crystal  symmetry  method  remark  result
tetragonal La₂BiN  P4/nmm, #129  HSE06 with spin–orbit coupling  -  intrinsic carrier concentration ni at T = 300 K 6.4e+19 cm⁻³; intrinsic carrier concentration ni at T = 600 K 9.3e+19 cm⁻³; intrinsic carrier concentration ni at T = 900 K 1.4e+20 cm⁻³
triclinic MgMo₃S₄  P-1, #2  r2SCAN with spin–orbit coupling  The undoped crystal's own electrons and holes change the coefficient by 10 μV/K or more up to 10¹⁸ per cm³ at 900 K, and the second set's often at heavier doping and lower temperature too. Those values hang on the gap, and on giving electrons and holes the same relaxation time. r2SCAN usually makes a gap too narrow. HSE06 gives these bands a gap of 1.89 eV  intrinsic carrier concentration ni at T = 900 K 1.7e+17 cm⁻³
monoclinic La₂AuP₂O  C2/m, #12  HSE06 with spin–orbit coupling  -  intrinsic carrier concentration ni at T = 300 K 4.7e+17 cm⁻³; intrinsic carrier concentration ni at T = 600 K 8.2e+18 cm⁻³; intrinsic carrier concentration ni at T = 900 K 2.9e+19 cm⁻³
monoclinic Cd₂Zn₂Te₃Se  C2, #5  HSE06 with spin–orbit coupling  -  intrinsic carrier concentration ni at T = 900 K 1.1e+15 cm⁻³
orthorhombic Ca₂CdAs₂  Cmc2₁, #36  HSE06 with spin–orbit coupling  -  intrinsic carrier concentration ni at T = 900 K 2e+15 cm⁻³
diindium pentatelluride(I)  -  r2SCAN with spin–orbit coupling  The undoped crystal's own electrons and holes change the coefficient by 10 μV/K or more up to 10¹⁸ per cm³ at 900 K, and the second set's often at heavier doping and lower temperature too. Those values hang on the gap, and on giving electrons and holes the same relaxation time. r2SCAN usually makes a gap too narrow. HSE06 gives these bands a gap of 1.22 eV  intrinsic carrier concentration ni at T = 600 K 8e+15 cm⁻³; intrinsic carrier concentration ni at T = 900 K 4e+17 cm⁻³
orthorhombic tritantalum pentanitride  -  r2SCAN with spin–orbit coupling  -  intrinsic carrier concentration ni at T = 900 K 5.3e+15 cm⁻³
cristobalite-like germanium(IV) selenide  I-42d, #122  r2SCAN with spin–orbit coupling  -  intrinsic carrier concentration ni at T = 900 K 2.8e+15 cm⁻³
orthorhombic CuPtAsS₂  Cmc2₁, #36  HSE06 with spin–orbit coupling  -  intrinsic carrier concentration ni at T = 300 K 2.7e+15 cm⁻³; intrinsic carrier concentration ni at T = 600 K 5.9e+17 cm⁻³; intrinsic carrier concentration ni at T = 900 K 5.7e+18 cm⁻³
hexagonal Ba₃Sr₃As₄P₂  P-62m, #189  r2SCAN with spin–orbit coupling  The undoped crystal's own electrons and holes change the coefficient by 10 μV/K or more up to 10¹⁸ per cm³ at 600 K and up to 10¹⁹ at 900 K, and the second set's often at heavier doping and lower temperature too. Those values, of which some even have their sign reversed, hang on the gap, and on giving electrons and holes the same relaxation time. r2SCAN usually makes a gap too narrow. HSE06 gives these bands a gap of 0.87 eV  intrinsic carrier concentration ni at T = 300 K 3e+14 cm⁻³; intrinsic carrier concentration ni at T = 600 K 2.2e+17 cm⁻³; intrinsic carrier concentration ni at T = 900 K 3.1e+18 cm⁻³
Sr6Se5  C2/m  HSE06 with spin–orbit coupling  -  intrinsic carrier concentration ni at T = 600 K 3.8e+17 cm⁻³; intrinsic carrier concentration ni at T = 900 K 6.2e+18 cm⁻³
monoclinic Cu₂HgSiTe₂Se₂  C2, #5  r2SCAN with spin–orbit coupling  The undoped crystal's own electrons and holes change the coefficient by 10 μV/K or more up to 10¹⁹ per cm³ at 600 K and up to 10²⁰ at 900 K, and the second set's often at heavier doping and lower temperature too. Those values, of which some even have their sign reversed, hang on the gap, and on giving electrons and holes the same relaxation time. r2SCAN usually makes a gap too narrow. HSE06 gives these bands a gap of 0.76 eV  intrinsic carrier concentration ni at T = 300 K 4.2e+16 cm⁻³; intrinsic carrier concentration ni at T = 600 K 1.3e+18 cm⁻³; intrinsic carrier concentration ni at T = 900 K 7.4e+18 cm⁻³